DFT results

When KB2PO6 in P21 is calculated with r²SCAN, the unit-cell volume (20 atoms) is 210.8 Å³ and the volume per atom is 10.54 Å³. We ran r2SCAN+rVV10 on Ni2InGa2 in P-3m1 and found that its unit-cell volume is 74.63 Å³ and its number of formula units Z is 1. When Cs2Hg2Sb2SeS5 in Cm is calculated with LDA, the unit-cell volume (24 atoms) is 671.4 Å³. We ran r2SCAN+rVV10 on Tl2PaBr6 in P21/c and found that its unit-cell volume (Z = 2) is 625.3 Å³ and its volume per atom is 34.74 Å³. When Sn2S3Te in C2 is calculated with r²SCAN, the unit-cell volume is 387.0 Å³ and the number of atoms in the cell is 12. When Re3Si in Fm-3m is calculated with GGA-PBEsol, the unit-cell volume (Z = 4) is 223.0 Å³ and the volume per atom is 13.94 Å³. We ran revPBE on Fe4O5 in Cmcm and found that its unit-cell volume (Z = 4) is 365.8 Å³. When LaAsS in Pnma is calculated with r2SCAN+rVV10, the unit-cell volume (Z = 8) is 574.8 Å³ and the volume per atom is 23.95 Å³. When IrSn4 in I41/acd is calculated with GGA-PBE, the unit-cell volume is 956.0 Å³ and the number of atoms in the cell is 40. We ran r²SCAN on RaLa2Y2Sc2HfO12 in P1 and found that its unit-cell volume is 279.6 Å³ and its number of atoms in the cell is 20. When Nb2S3 in P21/m is calculated with r²SCAN, the unit-cell volume (10 atoms) is 182.1 Å³ and the volume per atom is 18.21 Å³. When GeF2 in Pnma is calculated with SevenNet-l3i5 (machine-learned potential), the unit-cell volume (Z = 4) is 192.3 Å³ and the volume per atom is 16.02 Å³. When Ga3O3N in P-6 is calculated with r²SCAN, the unit-cell volume (28 atoms) is 361.5 Å³. We ran GGA-PBEsol on Al3Pb in Pm-3m and found that its unit-cell volume is 82.73 Å³ and its number of formula units Z is 1. When CaAc2Te2F4 in P-3m1 is calculated with HSE06, the unit-cell volume (Z = 1) is 202.1 Å³ and the volume per atom is 22.46 Å³. When TiSn2Se6 in C2/m is calculated with LDA, the unit-cell volume is 419.4 Å³, the number of formula units Z is 2 and the volume per atom is 23.30 Å³. When La5Ti3O12 in P21/c is calculated with r2SCAN+U, the unit-cell volume (Z = 2) is 554.8 Å³. When Li3Ag in P63/mmc is calculated with PET-OMAD-S (machine-learned potential), the unit-cell volume (8 atoms) is 132.2 Å³. We ran PET-OMAD-S (machine-learned potential) on RhAlCu4 in P4/mmm and found that its unit-cell volume is 72.86 Å³ and its number of formula units Z is 1. When Ba3La4O9 in R3 is calculated with r²SCAN, the unit-cell volume (hexagonal axes) is 949.4 Å³ and the number of atoms in the cell is 48. When Mg4HfSnO8 in P2/m is calculated with MACE-MPA-0 (machine-learned potential), the unit-cell volume (Z = 1) is 162.6 Å³. We ran r²SCAN on ZnO2 in P42/mnm and found that its unit-cell volume is 62.56 Å³ and its number of formula units Z is 2. When MgAl in R-3m is calculated with SevenNet-0 (machine-learned potential), the unit-cell volume (hexagonal axes, 6 atoms) is 116.7 Å³ and the volume per atom is 19.45 Å³. We ran HSE06+D3 on SrIn2P2 in R-3m and found that its unit-cell volume (hexagonal axes, 15 atoms) is 376.5 Å³ and its volume per atom is 25.10 Å³.